{"compound": "Hg0.0625Zn0.9375Se0.8125Te0.1875/Zn0.25Cd0.75S0.25Se0.75 on InP(110)", "method": "HSE06+SOC", "CBM of the second layer relative to the first layer [eV]": -0.327, "VBM of the first layer relative to the second layer [eV]": 0.391, "calculated energy gap of the first layer [eV]": 1.608, "calculated energy gap of the second layer [eV]": 1.673}
{"compound": "In₀.₀₆₂₅Al₀.₈₇₅Ga₀.₀₆₂₅Sb/InAs heterojunction, coherently strained to (001)-oriented InAs₀.₉₃₇₅Sb₀.₀₆₂₅", "method": "HSE06+SOC", "CBM of the second layer relative to the first layer [eV]": -1.39, "VBM of the first layer relative to the second layer [eV]": 0.266, "calculated energy gap of the first layer [eV]": 1.38, "calculated energy gap of the second layer [eV]": 0.254}
{"compound": "ZnCdTe (Zn fraction 0.625)/GaSb heterojunction, coherently strained to (110)-oriented GaSb", "method": "HSE06+SOC", "remark": "this method failed a lab check: barrier for electrons", "CBM of the second layer relative to the first layer [eV]": -0.388}
{"compound": "InAlAs (In fraction 0.5)/Al₀.₂₅Ga₀.₇₅As₀.₅Sb₀.₅ heterojunction, coherently strained to (001)-oriented InP", "method": "HSE06+SOC", "CBM of the second layer relative to the first layer [eV]": 0.192, "VBM of the first layer relative to the second layer [eV]": -0.562, "calculated energy gap of the first layer [eV]": 1.429, "calculated energy gap of the second layer [eV]": 1.060}
{"compound": "CdTe/Zn0.0625Mg0.9375Te on CdTe(001)", "method": "HSE06+SOC", "CBM of the second layer relative to the first layer [eV]": 0.936, "VBM of the first layer relative to the second layer [eV]": 0.608, "calculated energy gap of the first layer [eV]": 1.266, "calculated energy gap of the second layer [eV]": 2.811}
{"compound": "MgZnO (Mg fraction 0.0625)/MgZnO (Mg fraction 0.1875) heterojunction, coherently strained to (0001)-oriented GaN", "method": "HSE06+SOC", "CBM of the second layer relative to the first layer [eV]": 0.157, "calculated energy gap of the first layer [eV]": 2.592, "calculated energy gap of the second layer [eV]": 2.844}
{"compound": "ZnS0.0625Se0.9375/MgS0.75Te0.25 on GaAs(001)", "method": "HSE06+SOC", "CBM of the second layer relative to the first layer [eV]": 0.485, "VBM of the first layer relative to the second layer [eV]": 0.125, "calculated energy gap of the first layer [eV]": 2.340, "calculated energy gap of the second layer [eV]": 2.950}
{"compound": "In0.625Al0.125Ga0.25Sb/InSb on InSb(001)", "method": "HSE06+SOC", "CBM of the second layer relative to the first layer [eV]": -0.0240, "VBM of the first layer relative to the second layer [eV]": 0.0488, "calculated energy gap of the first layer [eV]": 0.0523, "calculated energy gap of the second layer [eV]": 0.0771}
{"compound": "PbSn₀.₅Ti₀.₅O₃/KTaO₃ heterojunction, coherently strained to (001)-oriented SrTiO₃", "method": "a dielectric-dependent hybrid+SOC", "remark": "this method failed a lab check: barrier for electrons", "CBM of the second layer relative to the first layer [eV]": -0.247}
{"compound": "β-AlGaO3/β-Al1.5Ga0.5O3 on β-AlGaO3(001)", "method": "a dielectric-dependent hybrid+SOC", "CBM of the second layer relative to the first layer [eV]": 0.380, "calculated energy gap of the first layer [eV]": 6.35, "calculated energy gap of the second layer [eV]": 6.91}
{"compound": "ZnSe/GaAs0.9375P0.0625 on Ge(110)", "method": "HSE06+SOC", "remark": "this method failed a lab check: barrier for electrons", "CBM of the second layer relative to the first layer [eV]": -0.040}
{"compound": "CaZrO₃/KNbO₃ heterojunction, coherently strained to (001)-oriented KNbO₃", "method": "a dielectric-dependent hybrid+SOC", "remark": "this method failed a lab check: barrier for electrons", "CBM of the second layer relative to the first layer [eV]": -2.766}
{"compound": "In₀.₅Al₀.₅As₀.₇₅Sb₀.₂₅/In₀.₆₂₅Al₀.₃₇₅As₀.₇₅Sb₀.₂₅ heterojunction, coherently strained to (001)-oriented InAs₀.₄₃₇₅P₀.₅₆₂₅", "method": "HSE06+SOC", "CBM of the second layer relative to the first layer [eV]": -0.166, "VBM of the first layer relative to the second layer [eV]": -0.142, "calculated energy gap of the first layer [eV]": 1.097, "calculated energy gap of the second layer [eV]": 0.789}
{"compound": "KNb0.5Sb0.5O3/SrZr0.75Hf0.25O3 on PrScO3(001)", "method": "a dielectric-dependent hybrid+SOC", "remark": "this method failed a lab check: barrier for electrons", "CBM of the second layer relative to the first layer [eV]": 1.634}
{"compound": "In₀.₂₅Al₀.₃₇₅Ga₀.₃₇₅As/InGaAs (In fraction 0.3125) heterojunction, coherently strained to (110)-oriented Al₀.₀₆₂₅Ga₀.₉₃₇₅As", "method": "HSE06+SOC", "CBM of the second layer relative to the first layer [eV]": -0.399, "VBM of the first layer relative to the second layer [eV]": -0.231, "calculated energy gap of the first layer [eV]": 1.53, "calculated energy gap of the second layer [eV]": 0.902}
{"compound": "Si0.40625Ge0.59375/Si0.03125Ge0.96875 on Ge(001)", "method": "HSE06+SOC", "CBM of the second layer relative to the first layer [eV]": 0.239, "VBM of the first layer relative to the second layer [eV]": -0.217, "calculated energy gap of the first layer [eV]": 0.710, "calculated energy gap of the second layer [eV]": 0.733}
{"compound": "In₀.₅Al₀.₅As₀.₈₁₂₅Sb₀.₁₈₇₅/AlAsSb (Sb fraction 0.9375) heterojunction, coherently strained to (001)-oriented GaSb", "method": "HSE06+SOC", "CBM of the second layer relative to the first layer [eV]": 0.778, "VBM of the first layer relative to the second layer [eV]": -0.171, "calculated energy gap of the first layer [eV]": 0.895, "calculated energy gap of the second layer [eV]": 1.502}
{"compound": "In₀.₀₆₂₅Ga₀.₉₃₇₅As₀.₉₃₇₅P₀.₀₆₂₅/In₀.₀₆₂₅Al₀.₈₁₂₅Ga₀.₁₂₅As heterojunction, coherently strained to (001)-oriented GaAs", "method": "HSE06+SOC", "CBM of the second layer relative to the first layer [eV]": 0.249, "VBM of the first layer relative to the second layer [eV]": 0.431, "calculated energy gap of the first layer [eV]": 1.25, "calculated energy gap of the second layer [eV]": 1.93}
{"compound": "GaSb/AlSb heterojunction, coherently strained to (110)-oriented GaSb", "experimental value": "the interface of GaSb with AlSb: conduction band offset = 0.487 eV (AlSb's edge is the higher, 300 K), valence band offset = 0.4 eV (GaSb's edge is the higher, superlattice)", "method": "HSE06+SOC", "CBM of the second layer relative to the first layer [eV]": 0.417, "VBM of the first layer relative to the second layer [eV]": 0.422, "calculated energy gap of the first layer [eV]": 0.593, "calculated energy gap of the second layer [eV]": 1.433}
{"compound": "CdS0.3125Te0.6875/Zn0.1875Mg0.8125Te on Zn0.1875Mg0.8125Te(001)", "method": "HSE06+SOC", "CBM of the second layer relative to the first layer [eV]": 1.247, "VBM of the first layer relative to the second layer [eV]": 0.374, "calculated energy gap of the first layer [eV]": 1.123, "calculated energy gap of the second layer [eV]": 2.744}
{"compound": "NaSbO₃/Ba₀.₅Pb₀.₅Zr₀.₂₅Ge₀.₇₅O₃ heterojunction, coherently strained to (001)-oriented LSAT", "method": "a dielectric-dependent hybrid+SOC", "remark": "this method failed a lab check: barrier for electrons", "CBM of the second layer relative to the first layer [eV]": 1.381}
{"compound": "In₀.₅Ga₀.₅As₀.₄₃₇₅P₀.₅₆₂₅/In₀.₁₂₅Al₀.₁₈₇₅Ga₀.₆₈₇₅As heterojunction, coherently strained to (001)-oriented GaAs", "method": "HSE06+SOC", "CBM of the second layer relative to the first layer [eV]": 0.086, "VBM of the first layer relative to the second layer [eV]": -0.097, "calculated energy gap of the first layer [eV]": 1.394, "calculated energy gap of the second layer [eV]": 1.384}
{"compound": "InAlAs (In fraction 0.8125)/InGaAs (In fraction 0.875) heterojunction, coherently strained to (001)-oriented InAs", "method": "HSE06+SOC", "CBM of the second layer relative to the first layer [eV]": -0.244, "VBM of the first layer relative to the second layer [eV]": -0.089, "calculated energy gap of the first layer [eV]": 0.589, "calculated energy gap of the second layer [eV]": 0.256}
{"compound": "InGaAs (In fraction 0.25)/Al₀.₁₂₅Ga₀.₈₇₅As₀.₅₆₂₅Sb₀.₄₃₇₅ heterojunction, coherently strained to (001)-oriented GaAs", "method": "HSE06+SOC", "CBM of the second layer relative to the first layer [eV]": 0.477, "VBM of the first layer relative to the second layer [eV]": -0.422, "calculated energy gap of the first layer [eV]": 0.950, "calculated energy gap of the second layer [eV]": 1.00}
{"compound": "AlGaN (Al fraction 0.625)/In₀.₀₆₂₅Al₀.₆₈₇₅Ga₀.₂₅N heterojunction, coherently strained to (10−10)-oriented GaN", "method": "HSE06+SOC", "CBM of the second layer relative to the first layer [eV]": -0.124, "calculated energy gap of the first layer [eV]": 4.29, "calculated energy gap of the second layer [eV]": 4.09}
{"compound": "Si₀.₂₁₈₇₅Ge₀.₆₈₇₅Sn₀.₀₉₃₇₅/Ge heterojunction, coherently strained to (001)-oriented Ge", "method": "HSE06+SOC", "CBM of the second layer relative to the first layer [eV]": -0.0426, "VBM of the first layer relative to the second layer [eV]": 0.00519, "calculated energy gap of the first layer [eV]": 0.753, "calculated energy gap of the second layer [eV]": 0.716}
{"compound": "ZnMgSe (Zn fraction 0.8125)/Zn₀.₅₆₂₅Mg₀.₄₃₇₅S₀.₁₂₅Se₀.₈₇₅ heterojunction, coherently strained to (001)-oriented GaAs", "method": "HSE06+SOC", "CBM of the second layer relative to the first layer [eV]": 0.107, "VBM of the first layer relative to the second layer [eV]": 0.242, "calculated energy gap of the first layer [eV]": 2.490, "calculated energy gap of the second layer [eV]": 2.839}
{"compound": "InAsP (P fraction 0.5625)/InPSb (Sb fraction 0.1875) heterojunction, coherently strained to (001)-oriented GaSb", "method": "HSE06+SOC", "CBM of the second layer relative to the first layer [eV]": 0.132, "VBM of the first layer relative to the second layer [eV]": -0.119, "calculated energy gap of the first layer [eV]": 0.645, "calculated energy gap of the second layer [eV]": 0.658}
{"compound": "AlAs0.875P0.125/Ge on ZnSe0.9375Te0.0625(110)", "method": "HSE06+SOC", "remark": "this method failed a lab check: barrier for electrons", "CBM of the second layer relative to the first layer [eV]": -0.0300}
{"compound": "Si/Si₀.₇₁₈₇₅Ge₀.₁₈₇₅Sn₀.₀₉₃₇₅ heterojunction, coherently strained to (001)-oriented Si₀.₆₈₇₅Ge₀.₃₁₂₅", "method": "HSE06+SOC", "CBM of the second layer relative to the first layer [eV]": 0.231, "calculated energy gap of the first layer [eV]": 0.918, "calculated energy gap of the second layer [eV]": 0.742}
{"compound": "In₀.₅₆₂₅Al₀.₄₃₇₅As₀.₆₈₇₅P₀.₃₁₂₅/InP heterojunction, coherently strained to (001)-oriented InP", "method": "HSE06+SOC", "CBM of the second layer relative to the first layer [eV]": -0.265, "VBM of the first layer relative to the second layer [eV]": 0.140, "calculated energy gap of the first layer [eV]": 1.509, "calculated energy gap of the second layer [eV]": 1.384}
{"compound": "CdTe/CdMgTe (Cd fraction 0.4375) heterojunction, coherently strained to (001)-oriented CdTe", "method": "HSE06+SOC", "CBM of the second layer relative to the first layer [eV]": 0.514, "VBM of the first layer relative to the second layer [eV]": 0.359, "calculated energy gap of the first layer [eV]": 1.266, "calculated energy gap of the second layer [eV]": 2.139}